First-principles data

crystal, symmetry, functional, absorption of a small sphere in water (400 to 700 nm) [μm²/μm³], absorption of a small sphere in water (700 to 1350 nm) [μm²/μm³]
SrPt₂GeSb, #11, DFT (r2SCAN), 28, 5.9
BaAg₂, #141, DFT (r2SCAN), 41, 6.0
ZrRh₂Cu, #123, DFT (r2SCAN), 7.2, 4.5
Ca3Ga4Al7, C2/m, DFT (r2SCAN), 9.6, 3.8
Cu2Ag5Zn4, C2/m, DFT (r2SCAN), 21, 1.7
TaNbMoRh, #99, DFT (r2SCAN), 9.6, 3.3
Pd₅Au₂Zn₂, #12, DFT (r2SCAN), 19, 4.5
YRhZn₁₁, #12, DFT (r2SCAN), 15, 3.8
ScZrPdIn, #99, DFT (r2SCAN), 18, 6.2
CaLaAuSn, #216, DFT (r2SCAN), 19, 6.4
Na₃PdAs₃, #12, DFT (r2SCAN), 17, 14
Ag₂Au₄Sb, #139, DFT (r2SCAN), 18, 3.4
YRu2, Fd-3m, DFT (r2SCAN), 9.8, 2.3
RhPt₇, #225, DFT (r2SCAN), 10, 1.9
TiRhPt, P63/mmc, DFT (r2SCAN), 7.7, 3.4
Mn₃Ni₂, #123, DFT (r2SCAN), 19, 6.6
Y2As, Cmcm, r2SCAN+rVV10, 18, 8.7
Pd₅Cu₄Au, #123, DFT (r2SCAN), 19, 5.1
Y₈IrGa₂, #12, DFT (r2SCAN), 19, 5.3
FePd₃, #166, DFT (r2SCAN), 15, 3.7
HfTaZn₄, #216, DFT (r2SCAN), 17, 5.1
CaMg₃Cu, #65, DFT (r2SCAN), 20, 3.0
NiRuP, #216, DFT (r2SCAN), 20, 4.9
ScPd₂In₄, #123, DFT (r2SCAN), 17, 6.4